Computed values

Compound  Symmetry  Method  Result
CeSF  P4/nmm  r2SCAN+U and PBEsol+U  highest polar longitudinal frequency 394 cm-1
Rh2Zn  Immm  r²SCAN  volume 14 Å³ per atom